Simulation summary

r2SCAN+rVV10 run on Ba5PtSe4 (I4/mmm) finished: vibrational Helmholtz energy A_vib at 50 K = 16 meV per atom, vibrational Helmholtz energy A_vib at 100 K = 8 meV per atom, vibrational Helmholtz energy A_vib at 200 K = -24 meV per atom, vibrational Helmholtz energy A_vib at 298 K = -67 meV per atom, vibrational Helmholtz energy A_vib at 600 K = -244 meV per atom, vibrational Helmholtz energy A_vib at 1000 K = -540 meV per atom
r2SCAN+rVV10 with HSE06 band edges run on ordered Mg0.25Hg0.5Cd0.25Te (I-42m, no. 121), Al substituting for Mg (Al_{Mg}), in the growth environment that most promotes this defect finished: formation energy in the +1 charge state with the Fermi level at the valence band maximum = -0.67 eV, formation energy in the 0 charge state with the Fermi level at the valence band maximum = 0.44 eV
r2SCAN+rVV10 shifted to the HSE06 gap run on C15H18Cl2O3 (P-1, no. 2) finished: refractive index n (λ → ∞) = 1.68, high-frequency relative permittivity = 2.83, optical constant n at 589 nm = 1.71, long-wavelength Δn = 0.177, optical birefringence at 589 nm = 0.196, Abbe number = 36
r2SCAN + spin-orbit coupling run on Fe2VTa3 (P4/mmm, no. 123) finished: Fe orbital magnetic moment (spin quantization axis along a) = 0.031 μB
r²SCAN run on hexagonal GaYO3 (P63cm, no. 185), neutral Ga vacancy (V_{Ga}), at the Ga-rich extreme finished: defect formation energy without geometry optimisation = 10.56 eV, change in total magnetic moment = 1 μB
r²SCAN run on In3Nb12Ta (Pmmm, no. 47) finished: Ta 5d orbital occupancy per atom = 3.8, barycentre of the filled part of the Ta 5d band referenced to the Fermi energy = -1.80 eV, Nb 4d orbital occupancy per atom = 4.2, barycentre of the filled part of the Nb 4d band referenced to the Fermi energy = -1.75 eV, In 5s orbital occupancy per atom = 1.0, barycentre of the filled part of the In 5s band referenced to the Fermi energy = -6.46 eV
r²SCAN run on Ni4GdP2(211) (P42/mnm, no. 136), Ni-terminated, with NiP beneath finished: sphere-integrated magnetic moment of the topmost gadolinium atoms = 7.03 μB
r²SCAN run on AgCu4Tm (F-43m, no. 216) finished: average partial charge on thulium by Bader partitioning = 1.61 e, average partial charge on copper by Bader partitioning = -0.30 e, average partial charge on silver by Bader partitioning = -0.41 e
PBEsol run on ordered Mg0.2Cd0.8S0.4Se0.6 (Imm2, no. 44) (remark: doubtful) finished: low-frequency dielectric constant = 9.8
r²SCAN run on non-crystalline InGaZnOx (In:Ga:Zn = 68:21:11) (remark: a learned potential made the glass) finished: static k value = 15.164
r2SCAN+U run on InMnCsF6 (Imma, no. 74) finished: energy separation to the next valence band of the same spin = 0.37 eV
r²SCAN run on NbPtGa2 (P4/mmm) finished: N(EF) = 0.47 per eV per atom
r²SCAN run on TbRu2Ge2 (I4/mmm), (103) surface, ending in Ru over Ge finished: work function = 4.26 eV
r²SCAN run on Cu3Rh2Ni4 (C2/m, no. 12) finished: magnetization M = 0.52 μ_B/atom
r2SCAN+rVV10 run on PuLa2Rb3S6 (C2/m, no. 12) finished: E_form = -2.11 eV atom⁻¹
r2SCAN + spin-orbit coupling run on Al3ScC3 (P63/mmc, no. 194) (remark: The undoped crystal's own electrons and holes change the coefficient by 10 μV/K or more up to 10¹⁹ per cm³ at 600 K and up to 10²⁰ at 900 K, and the second set's often at heavier doping and lower temperature too. Those values, of which some even have their sign reversed, hang on the gap, and on giving electrons and holes the same relaxation time. r2SCAN usually makes a gap too narrow. HSE06 gives these bands a gap of 0.74 eV) finished: intrinsic charge-carrier density (ni, 300 K) = 6.4e+16 per cm³, intrinsic charge-carrier density (ni, 600 K) = 3.1e+18 per cm³, intrinsic charge-carrier density (ni, 900 K) = 1.5e+19 per cm³
r²SCAN run on SrPt2InGe (P21/m) finished: reflectivity for light of wavelength 450 nm = 50 %, reflectivity for light of wavelength 550 nm = 62 %, reflectivity for light of wavelength 633 nm = 60 %, reflectivity for light of wavelength 650 nm = 60 %
r²SCAN run on Zn3Cu8 (C2/m, no. 12) finished: C44 = 84.8 GPa, C55 = 43.2 GPa, C66 = 84.6 GPa, C15 = -30.4 GPa, C25 = 0.2 GPa, C35 = 29.2 GPa
PET-OMat-S (machine-learned potential) run on AlKS2 (C2/c, no. 15) finished: E_form = -1.31 eV atom⁻¹
AM05 run on Zr3N2 (R-3m, no. 166), under 1.5 GPa finished: atomic volume = 14.1 Å^3/atom
r2SCAN+rVV10 run on ordered Ba0.5Sr0.25Ca0.25S (P2/m, no. 10) finished: C44 = 40.4 GPa, C55 = 40.6 GPa, C66 = 30.3 GPa, C15 = -11.7 GPa, C25 = 11.7 GPa, C35 = 0.0 GPa
r2SCAN+U run on Na2TiCl4 (Pbam) finished: E_hull = 7 meV per atom, calculated density = 2.44 g/cm^3
PET-MAD-S 1.6 (machine-learned potential) run on Hf2CoN (Cmcm), -0.8% uniaxial strain along [010] finished: lowest optical-branch frequency at the BZ center (negative for an imaginary mode) = 57.79 cm^-1
r²SCAN run on Sc11Sb3O24 (P1, no. 1) finished: average Bader volume of Sc = 8.5 Å³, average Bader volume of Sb = 9.1 Å³, average Bader volume of O = 13.0 Å³
HSE06 run on SnAg2Te2Se(100) (Cmc21, no. 36), Te-terminated, with Ag beneath, from the bulk band edges finished: surface electron affinity (EA) = 4.75 eV
r²SCAN run on NpNaS2 (R-3m, no. 166) finished: cohesive energy Ec = 4.76 eV atom⁻¹, calculated density = 5.57 g/cm^3
r²SCAN run on PdSrAs (P63/mmc, no. 194) finished: N(EF) = 0.61 per eV per atom
r²SCAN run on Ga5P2As2Sb (Cm) finished: CBM effective mass = 0.07 m0
r2SCAN+rVV10 run on non-crystalline silicon aluminum lanthanum oxynitride (Si0.76Al0.18La0.06O0.979N0.6) (remark: a learned potential made the glass) finished: mass density (ρ) = 3.011 g/cm^3, Young modulus = 133.673 GPa, mean coordination of the cations = 4.197, average bond length = 1.794 angstrom, energy of formation ΔEf = -2.238 eV atom⁻¹
r2SCAN+rVV10 run on HgBa2S3 (Pnma, no. 62), 300 K finished: lattice contribution to the thermal conductivity parallel to a = 1.2 W/(m K), b-axis lattice thermal conductivity = 1.7 W/(m K), c-axis phonon thermal conductivity kph = 1.1 W/(m K)
r2SCAN+rVV10 run on Y4SnBiSe2 (P2/m) finished: reflectivity for light of wavelength 450 nm = 38 %, reflectivity for light of wavelength 550 nm = 37 %, reflectivity for light of wavelength 633 nm = 35 %, reflectivity for light of wavelength 650 nm = 34 %
r²SCAN run on TcV5Si2 (P-4m2, no. 115) finished: E_form = -0.62 eV atom⁻¹